{"formula": "barium hafnium nitride BaHfN2", "sg": "#122", "xc": "PBE", "density [g/cm³]": 7.34, "cohesive energy [eV/atom]": 5.98}
{"formula": "LiNbO3-type MgSnO3", "xc": "r2SCAN", "density [g/cm³]": 5.70, "energy above competing phases [meV/atom]": 6, "cohesive energy [eV/atom]": 5.01}
{"formula": "sodium manganese hydride Na4MnH6", "sg": "#229", "xc": "r2SCAN", "density [g/cm³]": 1.71, "cohesive energy [eV/atom]": 2.13}
{"formula": "ThRu2Si2", "sg": "I4/mmm", "xc": "PBE", "density [g/cm³]": 9.36, "energy above competing phases [meV/atom]": -141, "cohesive energy [eV/atom]": 6.72, "states at Fermi level [per eV per atom]": 0.51}
{"formula": "cubic Li3Bi", "sg": "Fm-3m", "xc": "r2SCAN", "density [g/cm³]": 5.116, "mean distance to the nearest neighbour [Å]": 2.893, "lattice constant a [Å]": 6.682, "mean distance from the Bi site to its 8 nearest neighbours [Å]": 2.893, "lab value": "density = 5.03 g/cm³ (X-ray density), a = 6.71 Å (DO_3)"}
{"formula": "Sc-Mg-Tl compound ScMgTl", "sg": "#65", "xc": "r2SCAN", "density [g/cm³]": 6.74, "energy above competing phases [meV/atom]": 53, "cohesive energy [eV/atom]": 2.85, "states at Fermi level [per eV per atom]": 0.69}
{"formula": "double perovskite Ba2LuBiO6", "xc": "r2SCAN", "density [g/cm³]": 8.07, "energy above competing phases [meV/atom]": -95, "cohesive energy [eV/atom]": 5.45}
{"formula": "Nb-Ti-Mo compound NbTiMo2", "sg": "#65", "xc": "PBEsol", "density [g/cm³]": 8.723, "mean distance to the nearest neighbour [Å]": 2.692, "lattice constant a [Å]": 3.183, "lattice constant b [Å]": 4.535, "lattice constant c [Å]": 8.774, "mean distance from the Ti site to its 8 nearest neighbours [Å]": 2.722}
{"formula": "Fe-Co-Al compound Fe2Co5Al", "sg": "#139", "xc": "r2SCAN", "density [g/cm³]": 7.90, "cohesive energy [eV/atom]": 4.80, "states at Fermi level [per eV per atom]": 0.495}
{"formula": "NaNbO2F2", "sg": "#7", "xc": "r2SCAN+rVV10", "density [g/cm³]": 3.96, "energy above competing phases [meV/atom]": 38, "cohesive energy [eV/atom]": 5.64}
{"formula": "NbMo2Te5I", "sg": "#160", "xc": "r2SCAN+rVV10", "density [g/cm³]": 7.34, "energy above competing phases [meV/atom]": 31, "cohesive energy [eV/atom]": 4.02}
{"formula": "sodium lithium barium hydride NaLiBa2H6", "sg": "#99", "xc": "r2SCAN", "density [g/cm³]": 3.18, "energy above competing phases [meV/atom]": 82, "cohesive energy [eV/atom]": 2.55}